DFT results

[r2SCAN meta-GGA] orthorhombic As2 Ti1 W1 [Imm2, No. 44]: W–As nearest-neighbor distance = 2.54 Å, Ti–As nearest-neighbor distance = 2.55 Å
[r2SCAN meta-GGA] (111)-oriented cubic zirconium dodecaboride surface [Fm-3m, No. 225], top layer 3 B, then Zr: vacuum work function = 5.3 eV
[r2SCAN meta-GGA] monoclinic Ac2 Ce1 N4 Pa1 [P2/m, No. 10]: N(EF) including spin-orbit coupling = 0.43 per eV per atom
[r2SCAN meta-GGA] orthorhombic Cu1 Pd1 Sc1 Y1 [Amm2, No. 38]: formation energy = -0.5 eV per atom